{"compound": "SnSb₂Te₄", "space_group": "R3̄m, rhombohedral", "system": "temperature: 600, bands: hse06", "method": "Boltzmann transport with scattering in proportion to the density of states (r²SCAN's bands fitted to HSE06's, with spin-orbit coupling)", "Seebeck coefficient S at 600 K and zero doping for a scattering rate proportional to the density of states [μV/K]": 1}